DFT results

crystal & space group & theory & formation energy per atom [eV/atom] \\
\hline
Cs2PtTe2 & Immm & rev-vdW-DF2 & -0.84 \\
KCo$_4$(PO$_4$)$_3$ & Pnnm, orthorhombic & r²SCAN+U & -2.12 \\